Ca2SeSO6 [Pmn21] by MACE-MPA-0 (machine-learned potential) → unit cell volume 293.0 Å³, number of atoms in the cell 20
hexagonal MoP2 [P6/mmm, hexagonal] by SevenNet-0 (machine-learned potential) → unit cell volume 39.88 Å³, number of atoms in the cell 3, volume per atom 13.29 Å³
zinc-blende GaP [F-43m, cubic] by PET-OMat-S+D3(BJ) (machine-learned potential) → cell volume (Z = 4) 161.4 Å³
tetragonal O6PbSr2Ti [P4/mmm, tetragonal] by SevenNet-l3i5 (machine-learned potential) → conventional cell volume (Z = 1) 139.9 Å³
MgAl [P-6m2] by WC → unit-cell volume 38.32 Å³, number of formula units Z 1, volume per atom 19.16 Å³
CaTi2O4 [Cmcm] by HSE06 → unit cell volume (Z = 4) 300.6 Å³, volume per atom 10.73 Å³
cubic GeLa3 [Pm-3m, cubic] by AM05 → unit cell volume (4 atoms) 111.0 Å³
α-Zr by HSE06 → conventional cell volume (2 atoms) 46.99 Å³, volume per atom 23.50 Å³
orthorhombic AsNaZn [Pnma, orthorhombic] by r²SCAN → unit-cell volume 230.6 Å³, number of formula units Z 4
rhombohedral Cs3CuRb2Sb2 [R-3m, rhombohedral] by rev-vdW-DF2 → conventional cell volume (hexagonal axes) 1019 Å³, number of formula units Z 3
tetragonal Cu2MnS4Si [I-42m, tetragonal] by BEEF-vdW → volume of the unit cell 304.4 Å³, number of formula units Z 2, volume per atom 19.03 Å³
monoclinic AgAuCa2P2 [C2/m, monoclinic] by PET-MAD-S 1.6 (machine-learned potential) → volume of the unit cell 500.3 Å³, number of formula units Z 4
cubic perovskite BaMoO3 [Pm-3m, cubic] by PBEsol → cell volume V 64.46 Å³, number of formula units Z 1, volume per atom 12.89 Å³
orthorhombic N3TaZn2 [Cmc21, orthorhombic] by r²SCAN+rVV10 → unit cell volume (Z = 4) 298.6 Å³
C54 Si2Ti by HSE06 → volume of the conventional unit cell 332.9 Å³, number of atoms in the cell 24
cubic AgHf2Mo [Fm-3m, cubic] by PBEsol → cell volume 290.5 Å³, number of atoms in the cell 16
monoclinic AgAlTa [P2/m, monoclinic] by r²SCAN → unit cell volume (18 atoms) 302.2 Å³
trigonal Al3As3InSb [P3m1, trigonal] by optB88-vdW → volume of the conventional unit cell 213.5 Å³, number of formula units Z 1, volume per atom 26.69 Å³
orthorhombic B4Cr2InTa [Pmmm, orthorhombic] by r²SCAN+rVV10 → unit-cell volume 80.97 Å³, number of atoms in the cell 8
orthorhombic B3Hg5Ni7 [Pmma, orthorhombic] by PBE → volume of the conventional unit cell (30 atoms) 399.9 Å³
Ba4SnGeO8 [Pm] by PBEsol → cell volume V (14 atoms) 255.1 Å³
tetragonal BaIr2Ti2 [I4/mmm, tetragonal] by r²SCAN → cell volume (Z = 2) 212.6 Å³
rhombohedral Ca4N8ScTa3 [R-3m, rhombohedral] by r²SCAN → cell volume V (hexagonal axes) 585.1 Å³, number of formula units Z 3
W6GeSi2 [P-62m] by HSE06 → volume of the conventional unit cell (9 atoms) 132.8 Å³